First-principles data

Calculations on InGaAsSb [R3m, no. 160] with revPBE yield a unit cell volume (hexagonal axes, 12 atoms) of 364.6 Å³.

Calculations on K2YAgBr6 [Fm-3m] with r2SCAN meta-GGA yield a unit cell volume (Z = 4) of 1387 Å³.

With MACE-MPA-0 (machine-learned potential), we obtain for palladium platinum silicide (PdPt3Si4) [Amm2, no. 38] a volume of the unit cell (16 atoms) of 229.7 Å³ and a volume per atom of 14.36 Å³.

With r2SCAN meta-GGA, we obtain for YGa3 [R-3m] a unit cell volume (hexagonal axes) of 917.0 Å³ and a number of formula units Z of 12.

With r²SCAN+rVV10, we obtain for lanthanum rhodium telluride (La2RhTe) [R-3m, no. 166] a cell volume V (hexagonal axes, 12 atoms) of 358.2 Å³ and a volume per atom of 29.85 Å³.

Calculations on ordered CdS0.25Te0.75 [P3m1, no. 156] with Stillinger-Weber (force field) yield a cell volume V (8 atoms) of 252.1 Å³.

With DFT (PBEsol), we obtain for monoclinic AgCNS a unit cell volume (32 atoms) of 555.1 Å³ and a volume per atom of 17.35 Å³.

With PET-OMAD-S (machine-learned potential), we obtain for barium antimonide (Ba2Sb) [I4/mmm, no. 139] a unit cell volume of 494.7 Å³ and a number of atoms in the cell of 12.

With r²SCAN+rVV10, we obtain for ordered Hg0.5Cd0.5I [R3m, no. 160] a unit cell volume (hexagonal axes) of 436.3 Å³, a number of atoms in the cell of 12 and a volume per atom of 36.36 Å³.

With PET-MAD-S 1.6+D3(BJ) (machine-learned potential), we obtain for beryllium cadmium selenide (BeCdSe2) [P-4m2, no. 115] a unit-cell volume of 88.17 Å³ and a number of formula units Z of 1.

With DFT (PBE), we obtain for Si3Ge5 [P-43m, no. 215] a unit cell volume of 178.9 Å³ and a number of formula units Z of 1.

With DFT (PBEsol), we obtain for hafnium vanadium carbide (Hf4VC5) [I4/mmm, no. 139] a cell volume V of 231.7 Å³ and a number of atoms in the cell of 20.